Calculated properties

According to SevenNet-0 (machine-learned potential), B6MoZr2 [P6/mmm, No. 191] has a cell volume V of 88.28 Å³, a number of formula units Z of 1 and a volume per atom of 9.809 Å³. At the r2SCAN+rVV10 level, AgCd2LuSe4 [P3m1, No. 156] shows a cell volume (8 atoms) of 214.2 Å³. At the GGA-PBE level, Al8Mn4Pr [I4/mmm, No. 139] shows a unit cell volume (Z = 2) of 404.8 Å³. According to PET-MAD-S 1.6+D3(BJ) (machine-learned potential), Sc4GaN5 [C2/m] has a volume of the unit cell of 216.3 Å³ and a number of atoms in the cell of 20. At the GGA-PBE level, CoLiO2 [P6_3mc, No. 186] shows a cell volume V of 66.46 Å³ and a number of formula units Z of 2. According to r2SCAN meta-GGA, CaCo2Si3 [I4/mmm, No. 139] has a unit-cell volume of 360.2 Å³, a number of atoms in the cell of 24 and a volume per atom of 15.01 Å³. At the r2SCAN meta-GGA level, NpO5Rb4 [I4, No. 79] shows a volume of the conventional unit cell (Z = 2) of 413.8 Å³ and a volume per atom of 20.69 Å³. At the r2SCAN+rVV10 level, CaPtSr [F-43m, No. 216] shows a conventional cell volume (Z = 4) of 360.1 Å³. According to PET-OMat-S+D3(BJ) (machine-learned potential), Cu2GaInO4 [P-3m1, No. 164] has a unit cell volume of 100.0 Å³ and a number of formula units Z of 1. At the r2SCAN+rVV10 level, InZrTe2 [R-3m] shows a unit-cell volume (hexagonal axes, Z = 3) of 348.2 Å³. At the r2SCAN meta-GGA level, AgMo [Pmma, No. 51] shows a cell volume of 65.08 Å³ and a number of formula units Z of 2. At the DFT-LDA level, AlBr2 [C2/m, No. 12] (remark: doubtful: it relaxed to a cell whose proportions differ from the given one's by over 8%) shows a volume of the conventional unit cell of 355.0 Å³ and a number of formula units Z of 4. At the r2SCAN meta-GGA level, SiSn11 [Cm, No. 8] shows a unit cell volume of 814.6 Å³ and a number of atoms in the cell of 24. At the r2SCAN meta-GGA level, Al16Si2B6O37 [C2/m] shows a unit cell volume (Z = 2) of 1240 Å³. According to HSE06 hybrid DFT, Nb2Si2TiZr [P4mm, No. 99] has a unit cell volume of 103.2 Å³ and a number of formula units Z of 1. At the r2SCAN meta-GGA level, MgInSi [Cmcm] shows a cell volume (Z = 52) of 3446 Å³. According to PET-MAD-S 1.6 (machine-learned potential), MoO9W2 [P4/mmm, No. 123] has a volume of the conventional unit cell of 163.8 Å³, a number of atoms in the cell of 12 and a volume per atom of 13.65 Å³. According to GGA-PBE, C8Si7Sn [P3m1, No. 156] has a volume of the unit cell of 179.8 Å³, a number of formula units Z of 1 and a volume per atom of 11.23 Å³. According to MACE-MPA-0 (machine-learned potential), LaLuH2O2S2 [Pm] has a unit cell volume (Z = 1) of 132.7 Å³. According to optB86b-vdW, TaI3Br2 [P63/mmc] has a unit cell volume of 515.5 Å³ and a number of atoms in the cell of 12. At the r2SCAN meta-GGA level, AgCuGeHgSe4 [Ama2, No. 40] shows a volume of the unit cell of 804.6 Å³ and a number of atoms in the cell of 32. At the GGA-PBEsol level, CoBC4N4 [C2/c] shows a unit-cell volume (Z = 4) of 513.6 Å³. According to r2SCAN meta-GGA, CrV3O9 [P63/mmc] has a volume of the unit cell (26 atoms) of 498.7 Å³. According to r2SCAN meta-GGA, FLi [P-6m2, No. 187] has a volume of the conventional unit cell of 16.60 Å³ and a number of formula units Z of 1.